First-principles data

Ba2Pt2H in Pmmn / r2SCAN / magnetic moment per atom 0.00 μ_B/atom
Ac2 Ca1 Te7 in Cmmm / r²SCAN+rVV10 / magnetic moment per atom 0.00 μ_B/atom
barium aluminum sulfide (BaAl2S4) in I422 / r2SCAN / magnetic moment per atom 0.00 μ_B/atom
Bi1 Cl1 Mg1 O2 in Cmcm / r2SCAN / magnetic moment per atom 0.00 μ_B/atom
Cl1 I1 N2 Zn4 in P2_1 / PBE / magnetic moment per atom 0.00 μ_B/atom
Ag1 O2 Sr1 in P4/mmm / r²SCAN+rVV10 / magnetic moment per atom 0.00 μ_B/atom
Ag3 Cs2 F12 Hf1 in R-3m / r2SCAN / magnetic moment per atom 0.06 μ_B/atom
Mn1 P1 Ta1 in P-62m / r2SCAN / magnetic moment per atom 0.24 μ_B/atom
barium gadolinium niobate (Ba2GdNbO6) in I4/m / r2SCAN (remark: the magnetic order is undecided) / magnetic moment per atom 0.70 μ_B/atom
As2 Re1 Rh1 Te2 in P2_1 / r2SCAN / magnetic moment per atom 0.00 μ_B/atom
F4 Rb1 Sc1 in Cmcm / r²SCAN+rVV10 / magnetic moment per atom 0.00 μ_B/atom
In1 Sr2 in Pnma / r2SCAN / magnetic moment per atom 0.00 μ_B/atom